Computed values

PBEsol0 predicts that rhombohedral Ca<sub>2</sub>ZrPbO<sub>6</sub> (R3) has a calculated widest gap near the Fermi level of 4.842 eV and a calculated gap between filled and empty levels of 4.842 eV.